Computed values

formula, space group, functional, result, measured
Ti3Cu, "Pm-3n, cubic", PET-OMAD-S (machine-learned potential), frequency of the lowest Γ-point optical mode (negative values denote imaginary frequencies) 137.1 cm^-1; mean linear expansion coefficient α at room temperature 11.93 ppm/K; macroscopic Grüneisen parameter at room temperature 1.541; CP(T = 300 K) 95.88 J/(mol K); 298.15 K entropy 129.12 J/(mol K), -
TiIrBi, F-43m, DFT-PBEsol, frequency of the lowest Γ-point optical mode (negative values denote imaginary frequencies) 165.3 cm^-1; mean linear expansion coefficient α at room temperature 7.538 ppm/K; macroscopic Grüneisen parameter at room temperature 1.774; CP(T = 300 K) 71.79 J/(mol K); 298.15 K entropy 106.86 J/(mol K); signed birefringence (nε − nω) 0.000, -
Sc2Y, "I4/mmm, tetragonal", PET-OMAD-S (machine-learned potential), frequency of the lowest Γ-point optical mode (negative values denote imaginary frequencies) 121.0 cm^-1; mean linear expansion coefficient α at room temperature 11.37 ppm/K; macroscopic Grüneisen parameter at room temperature 0.982; CP(T = 300 K) 73.02 J/(mol K); 298.15 K entropy 115.05 J/(mol K), -
YHf2B6, "P6/mmm, hexagonal", DFT (r2SCAN), frequency of the lowest Γ-point optical mode (negative values denote imaginary frequencies) 157.4 cm^-1; mean linear expansion coefficient α at room temperature 5.411 ppm/K; macroscopic Grüneisen parameter at room temperature 1.395; CP(T = 300 K) 151.29 J/(mol K); 298.15 K entropy 127.98 J/(mol K), -
Zr3Ga, Pm-3n, PET-OMAD-S (machine-learned potential), frequency of the lowest Γ-point optical mode (negative values denote imaginary frequencies) 86.84 cm^-1; mean linear expansion coefficient α at room temperature 11.78 ppm/K; macroscopic Grüneisen parameter at room temperature 1.706; CP(T = 300 K) 98.40 J/(mol K); 298.15 K entropy 155.72 J/(mol K), -
Ni2AuIn, "P4/mmm, tetragonal", DFT-PBEsol, frequency of the lowest Γ-point optical mode (negative values denote imaginary frequencies) 101.7 cm^-1; mean linear expansion coefficient α at room temperature 12.98 ppm/K; macroscopic Grüneisen parameter at room temperature 2.334; CP(T = 300 K) 99.32 J/(mol K); 298.15 K entropy 147.88 J/(mol K), -
TaAl, "P-6m2, hexagonal", PET-OMAD-S (machine-learned potential), frequency of the lowest Γ-point optical mode (negative values denote imaginary frequencies) 194.5 cm^-1; mean linear expansion coefficient α at room temperature 0.775 ppm/K; in-plane (⊥ c) coefficient of linear thermal expansion at room temperature -2.330 ppm/K; CTE ∥ c at room temperature 6.986 ppm/K; macroscopic Grüneisen parameter at room temperature 0.166; CP(T = 300 K) 45.86 J/(mol K), TaAl (phase not stated): linear thermal expansion coefficient = 11.43 10⁻⁶/K
wurtzite MgTe, P63mc, PET-OMAD-S (machine-learned potential), frequency of the lowest Γ-point optical mode (negative values denote imaginary frequencies) 35.43 cm^-1; mean linear expansion coefficient α at room temperature 1.048 ppm/K; in-plane (⊥ c) coefficient of linear thermal expansion at room temperature 0.919 ppm/K; CTE ∥ c at room temperature 1.306 ppm/K; macroscopic Grüneisen parameter at room temperature 0.097; CP(T = 300 K) 47.00 J/(mol K), -
GaAl2SbAs2, Imm2, PET-OMAD-S (machine-learned potential), frequency of the lowest Γ-point optical mode (negative values denote imaginary frequencies) 69.62 cm^-1; mean linear expansion coefficient α at room temperature 4.758 ppm/K; macroscopic Grüneisen parameter at room temperature 0.560; CP(T = 300 K) 136.92 J/(mol K); 298.15 K entropy 189.90 J/(mol K), -
IrSbTe, "P213, cubic", DFT (r2SCAN), frequency of the lowest Γ-point optical mode (negative values denote imaginary frequencies) 95.13 cm^-1; mean linear expansion coefficient α at room temperature 6.581 ppm/K; macroscopic Grüneisen parameter at room temperature 1.502; CP(T = 300 K) 71.88 J/(mol K); 298.15 K entropy 102.51 J/(mol K), -
Mg2SSe, "R-3m, rhombohedral", DFT-PBEsol, frequency of the lowest Γ-point optical mode (negative values denote imaginary frequencies) 136.2 cm^-1; mean linear expansion coefficient α at room temperature 15.85 ppm/K; in-plane (⊥ c) coefficient of linear thermal expansion at room temperature 16.13 ppm/K; CTE ∥ c at room temperature 15.29 ppm/K; macroscopic Grüneisen parameter at room temperature 1.669; CP(T = 300 K) 94.48 J/(mol K), -
NbCu3, "I4/mmm, tetragonal", DFT (r2SCAN), frequency of the lowest Γ-point optical mode (negative values denote imaginary frequencies) 170.1 cm^-1; mean linear expansion coefficient α at room temperature 11.14 ppm/K; macroscopic Grüneisen parameter at room temperature 1.959; CP(T = 300 K) 97.04 J/(mol K); 298.15 K entropy 135.60 J/(mol K), -
GeSi3O8, "P2/m, monoclinic", PET-OMAD-S (machine-learned potential), frequency of the lowest Γ-point optical mode (negative values denote imaginary frequencies) 192.5 cm^-1; mean linear expansion coefficient α at room temperature 4.585 ppm/K; macroscopic Grüneisen parameter at room temperature 1.189; CP(T = 300 K) 181.7 J/(mol K); 298.15 K entropy 122.5 J/(mol K), -
Na3As (trisodium arsenide), "P63/mmc, hexagonal", PET-OMAD-S (machine-learned potential), frequency of the lowest Γ-point optical mode (negative values denote imaginary frequencies) 59.85 cm^-1; mean linear expansion coefficient α at room temperature 24.27 ppm/K; in-plane (⊥ c) coefficient of linear thermal expansion at room temperature 41.65 ppm/K; CTE ∥ c at room temperature -10.50 ppm/K; macroscopic Grüneisen parameter at room temperature 1.015; CP(T = 300 K) 98.24 J/(mol K), "heat capacity = 97.769 J/(mol K) (single crystal, 298.15 K)"
TiRuRhAl, "F-43m, cubic", DFT-PBEsol, frequency of the lowest Γ-point optical mode (negative values denote imaginary frequencies) 236.7 cm^-1; mean linear expansion coefficient α at room temperature 6.959 ppm/K; macroscopic Grüneisen parameter at room temperature 1.754; CP(T = 300 K) 90.28 J/(mol K); 298.15 K entropy 98.24 J/(mol K), -
NbPdSi, "Pnma, orthorhombic", DFT-PBEsol, frequency of the lowest Γ-point optical mode (negative values denote imaginary frequencies) 108.0 cm^-1; mean linear expansion coefficient α at room temperature 7.632 ppm/K; macroscopic Grüneisen parameter at room temperature 1.919; CP(T = 300 K) 69.21 J/(mol K); 298.15 K entropy 83.13 J/(mol K), -